formula & symmetry & functional & result \\
\hline
1T-Nb2CS2 & No. 164 & DFT-LDA & unit cell volume 76.23 Å³; number of formula units Z 1 \\
Sn5SiGe6 & P3m1 & DFT-LDA & cell volume 312.7 Å³; number of atoms in the cell 12 \\